DFT results

SCAN+rVV10 run on VAuAg2Se4 [P-42m] finished: volume of the conventional unit cell (Z = 1) = 215.3 Å³
DFT (r2SCAN) run on Sc4Cu2ZnAl [R-3m] finished: volume of the conventional unit cell (hexagonal axes, Z = 3) = 433.3 Å³
DFT (PBEsol) run on Cd5SeTe4 [R3m] finished: conventional cell volume (hexagonal axes) = 989.7 Å³, number of atoms in the cell = 30
DFT (PBE) run on SnPbLi2 [Fm-3m] finished: volume of the conventional unit cell = 347.0 Å³, number of formula units Z = 4